caesium hydroxide (space group Cmc21, orthorhombic); HSE06+D3; volume of the conventional unit cell: 211.8 Å³; number of formula units Z: 4; volume per atom: 17.65 Å³
Sr4CaCu (space group P4/mmm, tetragonal); HSEsol; volume of the conventional unit cell: 254.8 Å³; number of formula units Z: 1; volume per atom: 42.47 Å³
Sc2MgP2 (space group P4/mbm); r2SCAN; unit-cell volume: 177.7 Å³; number of formula units Z: 2
GaBNP (space group Cmm2, orthorhombic); rVV10; cell volume V: 134.7 Å³; number of formula units Z: 2
Nb4Zn3 (space group P6/mmm, hexagonal); HSE06; unit-cell volume: 112.8 Å³; number of atoms in the cell: 7
La3CuSiSe7 (space group P63); PET-MAD-S 1.6+D3(BJ) (machine-learned potential); volume of the conventional unit cell (Z = 2): 602.7 Å³
GaNb4S8 (space group F-43m, cubic); AM05; unit cell volume (52 atoms): 980.2 Å³
Rb3CaMgSbO6 (space group C2, monoclinic); r2SCAN; volume of the conventional unit cell (24 atoms): 363.6 Å³
Li3TaTe4 (space group P-43m, cubic); r2SCAN; unit cell volume: 291.3 Å³; number of formula units Z: 1
pseudowollastonite-type strontium metagermanate; r2SCAN+rVV10; unit-cell volume (Z = 12): 945.0 Å³
Na2LaPuS4 (space group P2/m, monoclinic); r2SCAN; cell volume: 197.9 Å³; number of formula units Z: 1
Zr3SnO8 (space group I-42m, tetragonal); rigid-ion Morse (force field); unit cell volume (Z = 2): 265.6 Å³
CaAg3Al2 (space group Cmmm, orthorhombic); vdW-DF2; unit-cell volume (12 atoms): 258.1 Å³
GeBiTe3 (space group P-31m, trigonal); r2SCAN+D3(BJ); volume of the conventional unit cell: 340.8 Å³; number of formula units Z: 2
CsRbO (space group Pnma, orthorhombic); r2SCAN; unit cell volume: 313.9 Å³; number of formula units Z: 4
Sr3NbN3 (space group P63/m, hexagonal); r2SCAN; cell volume V (Z = 2): 296.2 Å³